First-principles data

formula & functional & contrast of the reflectance between polarisations at 633 nm [points] & mean ε2 of the transitions between bands from 800 to 2500 nm & mean absorption of a small sphere in water from 700 to 1350 nm [μm² per μm³] & mean absorption of a small sphere in water from 400 to 700 nm [μm² per μm³] \\
\hline
orthorhombic CaNbO$_{3}$ & r²SCAN & 35 & 1.9 & 44.4 & 6.9 \\